Calculated properties

## Ru2NiSi6 (space group #71)
LDA results
volume: 13.8 Å³/atom

## ErAu4 (space group #87)
r²SCAN results
volume: 18.8 Å³/atom